First-principles data

compound; space group; functional; result
HgPdSe2; No. 12; r2SCAN+rVV10; "hole mass 14° off [101] 0.41 m_e; hole effective mass along [10−1] 0.79 m_e; effective mass of holes in the b direction 1.2 m_e"
C11H13FN2O5; No. 2; r2SCAN+rVV10; "hole mass 8° off [1−10] 7.3 m_e; hole mass 11° off [110] 11 m_e"